Formula	Symmetry	Method	Largest Pockels coefficient [pm/V]	Largest n3r [pm/V]	Largest n3r over the permittivity along the field [pm/V]
Y2Be2SiO7	P-421m	DFT-r2SCAN	0.44	2.71	0.24
orthorhombic BaZn2Si2O7	Cmcm	DFT-r2SCAN	0.00	0.00	0.00
monoclinic LaTiNbO6	C2	DFT-r2SCAN	1.58	17.1	0.52
orthorhombic CsSmGeS4	P2_12_12_1	r²SCAN and r²SCAN+rVV10	0.71	6.51	0.68